Simulation summary

| Crystal | Symmetry | Case | Theory | Remark | Result |
|---|---|---|---|---|---|
| monoclinic zirconia | #14 | nitrogen–vacancy complex (N(O)–V(O)) | r2SCAN | - | transition level above valence band (+4/+1) 0.69 eV; transition level above valence band (+1/0) 3.20 eV; transition level above valence band (0/-1) 3.66 eV |
| yttrium fluoroselenide (YSeF) | #129 | - | PBEsol | - | electron effective mass 0.37 m_e |
| Ca2S4Th | #65 | - | r2SCAN+D3(BJ)-ATM | - | lowest optical phonon at the zone centre (negative if imaginary) 61.86 cm⁻¹; mean electronic relative permittivity 4.567; long-wavelength refractive index (mean over directions) 2.137 |
| a-Ge2As3Te5 | - | - | r2SCAN+rVV10 | a learned potential made the glass; its conductivities tend to be high | Cahill-Pohl minimum thermal conductivity at 300 K 0.27 W/(m K); Cahill-Pohl minimum thermal conductivity at high temperature 0.28 W/(m K); longitudinal speed of sound 2.39 km/s; transverse speed of sound 1.30 km/s |
| La2Ir2Zn | C2/c | - | r2SCAN | - | mean interband ε2 from 800 to 2500 nm 34 |
| BaTl2 | #194 | - | r2SCAN | - | shear modulus 20.1 GPa; Young's modulus 49.5 GPa; Poisson ratio 0.23; density 8.73 g/cm³; hydrostatic bulk modulus 29.5 GPa; universal anisotropy index 0.51 |
| C23H22O5 | #1 | - | r2SCAN+rVV10 | - | formation energy -0.21 eV/atom |
| AgBiF2Se | #63 | - | r2SCAN | - | mean Bader basin volume (Ag) 31.3 Å³; mean Bader basin volume (Bi) 19.8 Å³; mean Bader basin volume (Se) 27.9 Å³; mean Bader basin volume (F) 14.4 Å³ |
| Al9MgPd3 | #12 | - | r2SCAN | - | mean Bader charge (Mg) 1.62 e; mean Bader charge (Pd) -2.71 e; mean Bader charge (Al) 0.72 e |
| Ta2Rh2InSb | I-42d | electrons | r2SCAN+SOC | The undoped crystal's own electrons and holes change the coefficient by 10 μV/K or more up to 10¹⁸ per cm³ at 900 K, and the second set's often at heavier doping and lower temperature too. Those values hang on the gap, and on giving electrons and holes the same relaxation time. HSE06 gives these bands a gap of 1.21 eV | highest power factor over relaxation time (300 K) 7.3 ×10¹⁰ W/(m K² s); highest power factor over relaxation time (600 K) 18 ×10¹⁰ W/(m K² s); highest power factor over relaxation time (900 K) 27 ×10¹⁰ W/(m K² s) |
| GdO6PtSb | #149 | - | r2SCAN | - | electrons per atom (filled shells, Gd 5d) 1.0; band centre from the valence band top (filled shells, Gd 5d) -3.69 eV; electrons per atom (filled shells, Gd 4f) 7.1; band centre from the valence band top (filled shells, Gd 4f) -3.22 eV; electrons per atom (filled shells, Pt 5d) 7.6; band centre from the valence band top (filled shells, Pt 5d) -3.50 eV |
| Ta5Rh4Ir | P4/mmm | - | r2SCAN | - | states at the Fermi level per eV per atom of its element (Ta 5d) 0.86; states at the Fermi level per eV per atom of its element (Rh 4d) 0.37; states at the Fermi level per eV per atom of its element (Ir 5d) 0.33 |
| TlSr3NiO6 | C2/c | - | HSE06 | - | sizes of the largest moments within atomic spheres (Ni) 0.91 μB |
| Rh3Ti5 | #229 | - | PET-OMAD-S (machine-learned potential) | without LO-TO splitting | highest zone-center phonon 282 cm-1 |
| F6H8MnN2 | #186 | - | r2SCAN+U+rVV10 | - | computed band gap 4.06 eV |
| MgSe2Zn | #31 | - | r2SCAN+rVV10 and r2SCAN | - | electron Frohlich coupling 0.546; electron polaron binding 20 meV; electron polaron mass 0.19 m_e; hole Frohlich coupling 1.26; hole polaron binding 46 meV; mean longitudinal polar phonon 36 meV |
| CoHPSr | #129 | - | r2SCAN | - | site moments (Co) 0.57 μB |
| TiN(001) coating on Si-terminated Mo5Si3(110) | - | - | r2SCAN+rVV10 | - | work of separation 1.42 J/m²; work of adhesion (at most twice the metal's surface energy) 1.42 J/m²; contact angle 102 degrees; spacing 2.11 Å |
| CNiV | #2 | - | r2SCAN | - | volume 9.5 Å³/atom |
| CoZn6 | #225 | - | r2SCAN | - | log moment slope with log volume 1.94; hydrostatic bulk modulus 106 GPa |
| Ga2Mg3Zn7 | #166 | - | r2SCAN | - | field gradient Vzz (Ga) -4.36 ×10²¹ V/m²; field gradient's asymmetry (Ga) 0.00; quadrupole coupling size (Ga) 18.0 MHz; highest NQR line (Ga) 9.01 MHz |
| Ruddlesden-Popper barium orthostannate | - | silver dopant on a tin site (Ag(Sn)), on 1 of 5 sublattice sites | LDA | - | net spin moment of the cell 1 μB; largest spin moment on one atom 0.286 μB |
| RhPtNi2 | I-4m2 | - | MACE-MPA-0 (machine-learned potential) | - | shear modulus (Hill average) 91.59 GPa; Young's modulus (Hill average) 242.4 GPa; elastic constant C11 304.7 GPa; elastic constant C12 196.3 GPa; elastic constant C13 180.6 GPa; elastic constant C33 329.5 GPa |
| CdCu2SSe3Sn | #8 | indium dopant on a cadmium site (In(Cd)) | HSE06 | - | transition level above valence band (+1/0) 0.74 eV; transition level below conduction band (+1/0) 0.00 eV |